Computed values

## Cu2MnCr3Se8 (R-3m)
r2SCAN results
shear modulus: 30.3 GPa
tensile modulus: 80.6 GPa
Poisson's ratio ν: 0.33
density: 5.75 g/cc
inverse volume compressibility: 78.2 GPa
universal anisotropy index A^U: 0.01

## CoIr$_{2}$ (Cmcm)
r2SCAN results
shear modulus: 172 GPa
tensile modulus: 433 GPa
Poisson's ratio ν: 0.26
density: 18.5 g/cc
inverse volume compressibility: 298 GPa
universal anisotropy index A^U: 0.37

## La4Cu4O4SeS3 (P4mm)
r2SCAN results
shear modulus: 42.5 GPa
tensile modulus: 110 GPa
Poisson's ratio ν: 0.29
density: 6.32 g/cc
inverse volume compressibility: 86.1 GPa
universal anisotropy index A^U: 0.34

## CaBi$_{2}$SnO$_{6}$ (R3)
r2SCAN results
shear modulus: 24.0 GPa
tensile modulus: 65.3 GPa
Poisson's ratio ν: 0.36
density: 7.53 g/cc
inverse volume compressibility: 72.9 GPa
universal anisotropy index A^U: 4.5

## TeSe$_{3}$O$_{9}$ (Cc)
r2SCAN results
shear modulus: 19.3 GPa
tensile modulus: 44.7 GPa
Poisson's ratio ν: 0.16
density: 4.37 g/cc
inverse volume compressibility: 19.9 GPa
universal anisotropy index A^U: 1.6

## K$_{2}$BeF$_{4}$ (Pnma)
r2SCAN results
shear modulus: 18.8 GPa
tensile modulus: 48.0 GPa
Poisson's ratio ν: 0.28
density: 2.70 g/cc
inverse volume compressibility: 35.5 GPa
universal anisotropy index A^U: 0.20

## Rb$_{4}$SrPu$_{3}$O$_{12}$ (Im$\bar{3}$m)
r2SCAN results
shear modulus: 53.4 GPa
tensile modulus: 135 GPa
Poisson's ratio ν: 0.27
density: 6.86 g/cc
inverse volume compressibility: 96.9 GPa
universal anisotropy index A^U: 0.51

## Li$_{2}$CdSiS$_{4}$ (Pmn2$_{1}$)
r2SCAN results
shear modulus: 18.9 GPa
tensile modulus: 49.6 GPa
Poisson's ratio ν: 0.31
density: 2.84 g/cc
inverse volume compressibility: 43.7 GPa
universal anisotropy index A^U: 0.24
experimental value: density 2.88 g/cm³ (orthorhombic, X-ray density)

## Sc2VInC (P4/mmm)
r2SCAN results
shear modulus: 86.9 GPa
tensile modulus: 208 GPa
Poisson's ratio ν: 0.20
density: 5.21 g/cc
inverse volume compressibility: 113 GPa
universal anisotropy index A^U: 0.23

## Sr$_{6}$YGa(BO$_{3}$)$_{6}$ (R$\bar{3}$)
r2SCAN results
shear modulus: 48 GPa
tensile modulus: 123 GPa

## AgPtAsS$_{2}$ (Cmc2$_{1}$)
r2SCAN results
shear modulus: 24.8 GPa
tensile modulus: 68.9 GPa
Poisson's ratio ν: 0.39
density: 7.57 g/cc
inverse volume compressibility: 102 GPa
universal anisotropy index A^U: 6.1

## BaNi4O8 (R-3m)
r2SCAN+U results
shear modulus: 46 GPa
tensile modulus: 118 GPa

## Pd$_{3}$Au$_{3}$In$_{2}$ (Pmmm)
r2SCAN results
shear modulus: 33.9 GPa
tensile modulus: 94.6 GPa
Poisson's ratio ν: 0.39
density: 13.9 g/cc
inverse volume compressibility: 148 GPa
universal anisotropy index A^U: 0.43

## Ni$_{2}$ZrSb (P6$_{3}$/mmc)
r2SCAN results
shear modulus: 68.0 GPa
tensile modulus: 178 GPa
Poisson's ratio ν: 0.31
density: 8.68 g/cc
inverse volume compressibility: 156 GPa
universal anisotropy index A^U: 0.11

## CuIn$_{2}$AsTe$_{2}$ (I$\bar{4}$m2)
r2SCAN+rVV10 results
shear modulus: 23.7 GPa
tensile modulus: 62.0 GPa
Poisson's ratio ν: 0.31
density: 5.89 g/cc
inverse volume compressibility: 54.7 GPa
universal anisotropy index A^U: 0.76

## Ge2MoN4 (P63/mmc)
r2SCAN results
shear modulus: 72 GPa
tensile modulus: 174 GPa